HfCuAl (space group #38) | r²SCAN | n(Hf 5d) per atom summed over filled states: 3.2 | occupied Hf 5d band center relative to the Fermi level: -1.94 eV | n(Cu 3d) per atom summed over filled states: 9.7 | occupied Cu 3d band center relative to the Fermi level: -3.49 eV | n(Al 3p) per atom summed over filled states: 2.5 | occupied Al 3p band center relative to the Fermi level: -3.42 eV
rutile TiO₂ | r²SCAN | electron effective mass m_n* (density of states): 2.4 m₀ | N_c at 300 K: 9.2e+19 cm^-3 | gap to the next-higher conduction band: 0.00 eV | hole effective mass: 2.1 m₀ | density of states effective mass of holes: 2.4 m₀ | effective density of states at the valence band edge at 300 K: 9.1e+19 cm^-3; vs expt.: TiO2 (anatase, I41/amd): hole mass = 0.8 m_e (298 K)
cubic spinel CdCr₂O₄ | r2SCAN+U and HSE06 | highest polar LO phonon frequency: 689 1/cm
SrCa₂BiN (space group #123) | r2SCAN+rVV10 | zz component of the N electric-field-gradient tensor in its principal axis system: -0.89 ×10²¹ V/m² | asymmetry parameter of the electric field gradient at N: 0.00 | N NQCC (absolute value): 0.438 MHz | position of the highest-frequency peak in the nitrogen NQR spectrum: 0.328 MHz
SnVO₂ (space group #12) | r2SCAN+U | total magnetic moment per atom: 0.00 Bohr magnetons per atom
LiCa₇Ge₃H₃ (space group #62), Pm_Ca center, 8d site (0.18, 0.12, 0.55) | r2SCAN with HSE06 band edges (remark: 4f levels left out) | (+/0) defect level above the top of the valence band: 1.23 eV | (+/0) defect level below the bottom of the conduction band: 0.01 eV
IrPt3 (space group P4/mmm) | PBEsol | out-of-plane (c-axis) ρλ product: 5.255 10⁻¹⁶ Ω m²
WNi6Ir (space group Fmmm) | r²SCAN | density of states at the Fermi level: 0.88 per eV per atom
Cs₃KSb₂O₅ (space group #8) | r2SCAN+rVV10 | mean atomic volume: 24.6 Å³/atom
Nb₃Rh₄Cu (space group #51) | r²SCAN | worst-axis resistivity scaling figure of merit ρ_0 × λ: 18.9 ×10⁻¹⁶ Ω m²
AsSeBr (space group #186) | PBEsol+D3(BJ) | hole effective mass (harmonic mean over directions): 0.554 m₀
NaGeCl₃ (space group #161) | vdW-DF | mean atomic volume: 29.5 Å³/atom
Sc₄AuC₂As (space group #187) | r²SCAN | zz component of the C electric-field-gradient tensor in its principal axis system: 0.48 ×10²¹ V/m² | asymmetry parameter of the electric field gradient at C: 0.00 | zz component of the As electric-field-gradient tensor in its principal axis system: -13.3 ×10²¹ V/m² | asymmetry parameter of the electric field gradient at As: 0.00 | As NQCC (absolute value): 100 MHz | position of the highest-frequency peak in the arsenic NQR spectrum: 50.1 MHz
BaNbO₃ (space group #194), holes | HSE06 + spin-orbit coupling | Seebeck coefficient at 600 K and a carrier concentration of 1e+18 cm⁻³: 632 μV/K | Seebeck coefficient at 600 K and a carrier concentration of 1e+19 cm⁻³: 437 μV/K | Seebeck coefficient at 600 K and a carrier concentration of 1e+20 cm⁻³: 242 μV/K | Seebeck coefficient at 600 K and a carrier concentration of 1e+21 cm⁻³: 80 μV/K
Cr₄Ru (space group #87) | PBEsol | DOS within ~0.4 eV of E_F: 1.117 states/eV per atom
amorphous (In₂O₃)₀.₄₇₄(Al₂O₃)₀.₂₅(ZnO)₀.₂₇₆ | r²SCAN (remark: a learned potential made the glass) | dielectric constant κ (static): 13.0
Cu2SiTe2Se (space group Cmc21) | r²SCAN | largest longitudinal piezoelectric stress constant: 0.51 C/m2 | maximum longitudinal piezoelectric strain coefficient: 4.8 pC/N | largest shear piezoelectric strain coefficient: 8.5 pC/N | hydrostatic charge coefficient d_h (absolute value): 2.7 pC/N | maximum longitudinal piezoelectric voltage coefficient: 30.9 mV m/N | highest electromechanical coupling constant K² (thickness mode): 1.4 %
Ge₃SeS₂ (space group #11), Se_Ge center, Wyckoff 2e, fractional coordinates (0.34, 0.25, 0.83), defect formation energy minimized over allowed chemical potentials | r2SCAN+rVV10 with HSE06 band edges (remark: further charges may be stable) | defect formation energy of the 0 charge state for E_F at the valence band edge: 1.68 eV | defect formation energy of the -2 charge state for E_F at the valence band edge: 2.16 eV
Re₃Tc (space group #194) | r²SCAN | Re-5d N(E_F) per eV per Re atom: 0.66 | Tc-4d N(E_F) per eV per Tc atom: 0.78
BaLa₃Mn₄O₁₂ (space group #229) | r2SCAN+U | wavelength of the dip in reflectivity: 490 nm | reflectance at the dip: 4 %
Cs₂RbWF₆ (space group #225) | r²SCAN | wavenumber of the lowest-lying optical phonon at the Brillouin zone centre (negative if imaginary): -85.64 1/cm
YPd₂B (space group #180) | r²SCAN | mean atomic volume: 16.2 Å³/atom
hexagonal molybdenum disulfide (0001)/rhombohedral alumina(0001) stack, fit 2 | r2SCAN+rVV10 | work of separation: 0.472 J/m^2 | closest atomic contact across the interface: 2.68 Å | interface dipole Δ: -0.386 eV
CaIrCu (space group #74) | PET-OMAD-S (machine-learned potential) | compression modulus: 122 GPa
CaFe₂CmO₆ (space group #2) | r2SCAN+U | E_above_hull: 2 meV per atom | theoretical density: 7.25 g/cm3 | total moment μ_tot: 0.00 μB per formula unit | formation energy with SOC: -2.466 eV/atom
K₆Si₂O₇ (space group #14), conduction-band electrons | r2SCAN + spin-orbit coupling | Seebeck coefficient at 300 K and a carrier concentration of 1e+18 cm⁻³: -402 μV/K | Seebeck coefficient at 300 K and a carrier concentration of 1e+19 cm⁻³: -211 μV/K | Seebeck coefficient at 300 K and a carrier concentration of 1e+20 cm⁻³: -67 μV/K
Ta₃NbRu (space group #12) | r²SCAN | plasma frequency: 4.26 eV | r.m.s. Fermi speed: 4.77 ×10⁵ m/s | figure of merit ρ_0λ: 13.9 ×10⁻¹⁶ Ω m² | plasma frequency along the direction where it is lowest: 3.60 eV | ħω_p (max): 4.71 eV | ρ × λ (best axis): 11.6 ×10⁻¹⁶ Ω m²
C₁₄H₁₀ClP (space group #4) | r2SCAN+rVV10 shifted to the HSE06 gap | photon energy at which the direct absorption coefficient reaches 1 μm⁻¹: 4.40 eV | calculated onset–gap separation (E_onset − E_gap): 0.10 eV | photon energy at which the direct absorption coefficient reaches 10 μm⁻¹: 4.95 eV | linear absorption coefficient (direct transitions, 589 nm): 0.00 per μm | ideal solar cell efficiency η (thickness L = 0.5 μm, direct absorption): 0.0 %
CuCr4VOS7 (space group R3m), (10-14) surface | r²SCAN (remark: may be polar) | surface energy σ: 1.09 J/m^2
NaLuS₂ (space group #166), Ni_Lu center, optimal growth conditions for forming the defect | r2SCAN with HSE06 band edges | energy of defect formation with the Fermi level at the gap centre: 0.56 eV
B₈C₄Se₃S (space group #5) | DD-r2SCANH | threshold energy for strong absorption (10 per micrometer): 4.831 eV | R at 589 nm: 22.82 % | real refractive index (589 nm): 2.829 | optical constant k at λ = 589 nm: 0.002 | real refractive index (193 nm): 4.532 | optical constant k at λ = 193 nm: 1.422
CaCuZnAl (space group R3m) | r²SCAN | ab-plane ρ × λ: 10.97 10⁻¹⁶ Ω m² | out-of-plane (c-axis) ρλ product: 23.63 10⁻¹⁶ Ω m²